## La5O2NS4 in C2/m
HSE06, with r2SCAN's spin-orbit correction results
calculated band gap in the cell: 2.29 eV